DFT results

When Ruddlesden-Popper Ba4S10Zr3 (No. 139) is calculated with r2SCAN+SOC (remark: The undoped crystal's own electrons and holes change the coefficient by 10 μV/K or more up to 10¹⁸ per cm³ at 600 K and up to 10¹⁹ at 900 K, and the second set's often at heavier doping and lower temperature too. Those values, of which some even have their sign reversed, hang on the gap, and on giving electrons and holes the same relaxation time. r2SCAN usually makes a gap too narrow. HSE06 gives these bands a gap of 1.18 eV), the S (undoped, τ ∝ 1/DOS, 600 K) is -658 μV/K and the S (undoped, τ ∝ 1/DOS, 900 K) is -446 μV/K. We ran r2SCAN+rVV10 on monolayer WSi2N4 on AuAl2(111) and found that its rigid work of separation is 0.316 J m-2, its equilibrium interlayer distance deq is 3.30 Å, its work function Φ of the contact is 4.35 eV and its change in vacuum level upon adsorption of the 2D material is -0.500 eV. We ran r2SCAN+U on Ni3TeO8 (P2) and found that its second-order elastic constant C11 is 236 GPa, its second-order elastic constant C12 is 131 GPa, its second-order elastic constant C13 is 115 GPa, its second-order elastic constant C22 is 292 GPa, its second-order elastic constant C23 is 126 GPa and its second-order elastic constant C33 is 324 GPa. When Ba4Ga3Zn (No. 25) is calculated with r2SCAN, the ρλ product along the least favorable axis is 60.5 ×10⁻¹⁶ Ω m² and the degree of transport spin polarisation is -26 %. When Br6CdCsY (No. 149) is calculated with r2SCAN+rVV10, the K is 11.9 GPa. We ran r2SCAN shifted to the HSE06 gap on K2O4SmY (No. 10) and found that its refractive index at 589 nm normal to the ab plane is 1.79, its refractive index at 589 nm for light polarized along b is 1.87 and its refractive index along the a axis at 589 nm is 1.87. We ran r2SCAN+U on Ba2Cu3F12Rh (No. 166) and found that its magnitude of the Cu quadrupole coupling constant is 8.28 MHz, its highest Cu NQR frequency is 4.54 MHz, its Vzz(Rh) is -3.49 ×10²¹ V/m² and its η of the EFG at Rh is 0.00. We ran r2SCAN+rVV10 on tetragonal AlGaAs2(100) [zincblende (110)] with a tetragonal InGaAs2(100) [zincblende (110)] overlayer (remark: not checked against measurements) and found that its Ev(film) - Ev(substrate) is 0.39 eV and its Ec(film) - Ec(substrate) is -0.74 eV. We ran r2SCAN with HSE06 band edges on Cr_Li in Li14O14Pb3Rb2 (No. 71) (Wyckoff position 8l (0, 0.35, 0.27), growth limit with the lowest defect formation energy) (remark: further charges may be stable) and found that its formation energy in the +5 charge state with the Fermi level at the valence band maximum is -2.10 eV, its formation energy in the +4 charge state with the Fermi level at the valence band maximum is -2.39 eV, its formation energy in the +3 charge state with the Fermi level at the valence band maximum is -2.01 eV, its formation energy in the +1 charge state with the Fermi level at the valence band maximum is 2.69 eV and its formation energy in the 0 charge state with the Fermi level at the valence band maximum is 5.41 eV. We ran r2SCAN on ordered ZrTa0.5Nb0.5Ge (No. 71) and found that its second-order elastic constant C11 is 209 GPa, its second-order elastic constant C12 is 166 GPa, its second-order elastic constant C13 is 80.5 GPa, its second-order elastic constant C22 is 206 GPa, its second-order elastic constant C23 is 86.6 GPa and its second-order elastic constant C33 is 311 GPa. When BaF22Nb2Xe5 (No. 69) is calculated with r2SCAN shifted to the HSE06 gap, the direct absorption edge (α = 1 μm⁻¹) is 5.57 eV, the computed energy difference ΔE (absorption onset minus band gap) is 0.86 eV, the direct absorption edge (α = 10 μm⁻¹) is 6.57 eV, the direct contribution to the absorption coefficient at 589 nm is 0.00 per μm and the ideal solar cell efficiency for a 0.5 μm thick absorber with direct absorption only is 0.0 %. When CSe2Te3Y6 (No. 12) is calculated with HSE06, the computed fundamental gap including spin–orbit effects is 0.00 eV.